Nb1 Pd2 Se3 in P2_1/m by DFT-HSE06 -> calculated band gap 0.00 eV
In1 La1 S3 in Pnma, Mg substitutional on In, at the allowed chemical potentials that minimize its formation energy by r²SCAN with HSE06 band edges (remark: further charges may be stable) -> formation energy with Fermi level at valence band top (charge -1) 1.22 eV
N2 Nb1 Ti1 in Pmm2 by PET-MAD-S 1.6 (machine-learned potential) -> lowest optical phonon at the zone centre (negative if imaginary) 254.1 cm⁻¹
N1 Sc1 Ti1 in P-6m2 by DFT-PBEsol -> density of states within about 0.2 eV of the Fermi level 0.487 states/eV per atom, shear modulus (Hill average) 84.35 GPa, Young's modulus (Hill average) 208.8 GPa, elastic constant C11 311.4 GPa, elastic constant C12 80.77 GPa, elastic constant C13 42.83 GPa
VCr5Ga2 in P-4m2 by DFT-r2SCAN -> log moment slope with log volume 13.8, hydrostatic bulk modulus 200 GPa
Ag1 Cr3 O8 in C2/m, for T = 600 K by r²SCAN+U -> cubic forces at classical thermal displacements percent of harmonic 21, four phonon percent of heat carrying phonons scattering 28, tunnelling percent of conductivity 33
TiMn2S6 in C2/m by r²SCAN+rVV10 -> volume 18.9 Å³/atom
C13H12S2 in P21212 by r²SCAN+rVV10 -> distance to the next valence band 0.00 eV